Simulation summary

Compound; Space group; Case; Functional; Remark; Result
NiInF6; R-3; spins alternating (10-11) planes; HSEsol; -; largest single-site spin moment (m_max) 0.830 μ_B
Ga2Ni7Ge2; P-6m2; -; r2SCAN; -; "avg. Bader vol. (Ni) 11.5 Å³; avg. Bader vol. (Ga) 12.7 Å³; avg. Bader vol. (Ge) 13.5 Å³"
InLaTeO6; P312; free holes; r²SCAN + spin-orbit coupling; -; "maximum S²σ/τ at 300 K 19 ×10¹⁰ W/(m K² s); maximum S²σ/τ at 600 K 22 ×10¹⁰ W/(m K² s); maximum S²σ/τ at 900 K 21 ×10¹⁰ W/(m K² s)"
rutile SnO2; P42/mnm; O migration by the vacancy mechanism, charge: -2, path: the easiest; r²SCAN on a learned potential's paths; -; barrier height for migration 1.39 eV
Sn4Ge4SeSTe6; P-1; -; PET-MAD-S 1.6 (machine-learned potential); -; E_form -0.16 eV atom⁻¹
Zr3Te (110) on Rb2O (110); -; -; r²SCAN+rVV10; this method failed a lab check: work of separation; interfacial work of separation 1.59 J/m^2
amorphous Te0.75As0.15Si0.1; -; -; r²SCAN+rVV10; a learned potential made the glass; density d 5.20 g/cm3
RhNi3Mg2; R-3m; -; r2SCAN; -; "ε2 at 3 eV excluding the intraband (Drude) term 8.6; ε2 at 5 eV excluding the intraband (Drude) term 6.7"
amorphous hafnium scandium oxynitride (Hf0.91Sc0.09O1.212N0.495); -; -; r²SCAN+rVV10; a learned potential made the glass; "high-frequency relative permittivity (ε∞) 5.32; ε_static 22.5"
Zn2HgMg2Se5; R3m; -; PBEsol; doubtful; "direction-averaged optical dielectric constant 7.254; mean phonon thermal conductivity κph at a temperature of 300 K 2.340 W m-1 K-1; κL perpendicular to c at 300 K 3.230 W m-1 K-1; lattice thermal conductivity parallel to c (300 K) 0.561 W m-1 K-1; κl,avg (300 K, no isotope scattering) 2.414 W m-1 K-1; directionally averaged long-wavelength refractive index 2.693"
HfRu6P4; P-6m2; -; r2SCAN; -; "ε2 at 0.5 eV excluding the intraband (Drude) term 24; ε2 at 0.75 eV excluding the intraband (Drude) term 27; ε2 at 1 eV excluding the intraband (Drude) term 32; ε2 at 1.25 eV excluding the intraband (Drude) term 26; ε2 at 1.5 eV excluding the intraband (Drude) term 26; ε2 at 2 eV excluding the intraband (Drude) term 26"
Ni4BaP2; R-3m; -; r2SCAN; -; "unscreened intraband plasma energy 4.18 eV; lowest of the three principal unscreened plasma energies 2.64 eV; first (lowest) plasmon energy 13.04 eV; −ε′/ε″ (633 nm) 0.25; absorptance averaged over the solar spectrum in the opaque limit 44 %; T_vis of a 10 nm film 41 %"
calcium gallate; Pna21; Ca antisite on the Ga site (Ca_{Ga}), site 4a at 0.15 0.24 0.35; r²SCAN with HSE06 band edges; -; emission FWHM at 300 K for electron capture in charge state 0 0.74 eV
PaPbRbS4; Imma; -; r²SCAN+rVV10; -; "E_above_hull 68 meV/atom; energy of cohesion 4.71 eV atom⁻¹; ρ_calc 5.12 g/cm3; DFT+SOC formation energy -1.384 eV atom⁻¹"
K2GeAs2; Ibam; missing As atom (V_{As}); r²SCAN+rVV10 with HSE06 band edges; -; photoluminescence linewidth at 300 K for recombination of a valence-band hole with the defect in charge state -1 0.28 eV
Bi2Si2O7; C2/m; (110) surface, ending in O over O and Bi, from the bulk band edges; HSE06; -; VBM depth below vacuum 7.02 eV
amorphous Sb0.5Se0.33Ge0.17; -; -; r²SCAN with HSE06's shift; a learned potential made the glass; refractive index at 1550 nm 4.622
Ni3P (110) on RaF2 (110); -; -; r²SCAN+rVV10; -; "shortest film–substrate distance 2.11 Å; interfacial dipole energy 2.11 eV"
Fe21Mn2B6; Fm-3m; -; r2SCAN; -; electronic DOS at the Fermi energy 0.69 per eV per atom
Y2Ir12Si7; P-3; -; r2SCAN; -; theoretical bandgap 0.00 eV
ZnK2Si2O6; C2221; -; r2SCAN; -; "RMS atomic displacement (K, a axis, 298 K) 0.133 Å; RMS atomic displacement (K, b axis, 298 K) 0.146 Å; rms vibrational amplitude of potassium in the c direction at 298 K 0.136 Å; RMS atomic displacement (Zn, a axis, 298 K) 0.098 Å; RMS atomic displacement (Zn, b axis, 298 K) 0.082 Å; rms vibrational amplitude of zinc in the c direction at 298 K 0.088 Å"
Au2Lu; I4/mmm; -; r2SCAN; -; "ε2 at 0.5 eV excluding the intraband (Drude) term 11; ε2 at 0.75 eV excluding the intraband (Drude) term 9.6; ε2 at 1 eV excluding the intraband (Drude) term 9.0; ε2 at 1.25 eV excluding the intraband (Drude) term 9.2; ε2 at 1.5 eV excluding the intraband (Drude) term 13; ε2 at 2 eV excluding the intraband (Drude) term 27"
Fm-3m Na2O(110) on F-43m AlP(110), fit 2; -; -; r²SCAN+rVV10; -; "interfacial work of separation 2.13 J/m^2; shortest film–substrate distance 1.82 Å; interfacial dipole energy -4.12 eV"
BiB3F12; P63/m; Pb on the Bi site (Pb_{Bi}), in the growth that favours it most; r²SCAN with HSE06 band edges; -; "formation energy at the VBM for charge state 0 1.29 eV; formation energy at the VBM for charge state -1 3.22 eV"
YH2Br; P-3m1; -; HSE06; -; theoretical bandgap 2.37 eV
P-4m2 AlInAs2(112) [zincblende (110)] on P-4m2 AlInP2(100) [zincblende (110)], fit 3; -; -; r²SCAN+rVV10; not checked against measurements; "barrier height for holes going from AlInAs2 to AlInP2 0.47 eV; barrier height for electrons going from AlInP2 to AlInAs2 -0.20 eV"
LaLiNa2Br6; R3; -; r²SCAN+rVV10; -; "mean Bader effective charge QB of Na 0.87 e; mean Bader effective charge QB of Li 0.92 e; mean Bader effective charge QB of La 2.02 e; mean Bader effective charge QB of Br -0.78 e"
ZnAuPd; Cm; -; r2SCAN; -; mean ε2 over 800–2500 nm (interband only, no Drude term) 25
Sn2BeMgP4; I-4; -; PBEsol, with the gap widened to HSE06's; -; "electronic dielectric constant with a scissor shift to the HSE06 band gap 9.0; total (electronic + ionic) dielectric constant with the gap shifted to that of HSE06 11.4"
lanthanum magnesium titanate; P21/c; at 600 K; r2SCAN; -; "cubic anharmonic force as a percentage of the harmonic force at classical thermal displacements 19; percentage contribution of four-phonon processes to the scattering of heat-carrying phonons 11; Wigner coherence term as a percentage of total κL 31"
Ag3PdNi; P2/m; at 16 GPa; HSE06; -; total magnetic moment per atom 0.19 μ_B/atom
YbCoC2; Amm2; (011) surface, ending in half a plane of Yb over Co; r2SCAN; -; E_vac − EF 2.77 eV